In2TcHf3 (P4/mmm) by r²SCAN → E_form -0.35 eV per atom
In2Ta3S6 (R32) by r²SCAN → E_form -1.07 eV per atom
IrTi2Ge2 (P4/mnc) by HSE06 (remark: doubtful: it includes the strain energy of another functional's geometry) → E_form -0.72 eV per atom
ZnInGeAs3 (Cm) by r2SCAN+rVV10 → E_form -0.24 eV per atom
AlHS (R3m) by HSE06+D3 → E_form -0.62 eV per atom
BaScPt2Zn (I-4m2) by HSE06 → E_form -0.92 eV per atom
Co2La3 (R-3c) by r²SCAN → E_form 0.09 eV per atom
chromic chloride (CrCl3) (C2/m) by SCAN → E_form -1.58 eV per atom [expt.: formation enthalpy = -560 kJ/mol, or -1.45 eV/atom (monoclinic)]